{"compound": "Cu2N2ICl", "space_group": "Pmn21", "method": "DFT (r2SCAN)", "total spin moment [μB/formula unit]": 0.00}
{"compound": "MgFe6Ge6", "space_group": "P6/mmm", "method": "DFT (r2SCAN)", "net moment per formula unit [μB]": 0.00}
{"compound": "Mn3Mo", "space_group": "Immm", "method": "DFT (r2SCAN)", "remark": "doubtful; another spin order may be lower", "magnetic moment [μB/formula unit]": 8.20}
{"compound": "6H-lead diiodide", "method": "vdW-DF3-opt2", "total magnetic moment per formula unit [μB]": 0.00}
{"compound": "PtV2Te3", "space_group": "P3m1", "method": "r²SCAN+rVV10", "remark": "the magnetic order is undecided", "magnetic moment [μB per formula unit]": 2.13}
{"compound": "V5Ge3", "space_group": "P63/mcm", "method": "DFT (r2SCAN)", "magnetic moment [μB/formula unit]": 1.63}
{"compound": "spinel LiTi2O4", "method": "MS2", "total spin moment per formula unit [μB]": 0.64}
{"compound": "RbRaBr3", "space_group": "Pnma", "method": "DFT (r2SCAN)", "net moment [μB/formula unit]": 0.00}
{"compound": "ThUN2", "space_group": "I41/amd", "method": "DFT (r2SCAN)", "total magnetic moment [μB per formula unit]": 0.00}
{"compound": "ScAu2Al", "space_group": "Fm-3m", "method": "r²SCAN+rVV10", "net magnetic moment [μB/formula unit]": 0.00}
{"compound": "Li3Cr5Te8", "space_group": "P-3m1", "method": "DFT (PBE)", "total magnetic moment per formula unit [μB]": 17.00}
{"compound": "Ba2ScReO6", "space_group": "Fm-3m", "method": "DFT (PBE)", "total spin moment per formula unit [μB]": 0.00}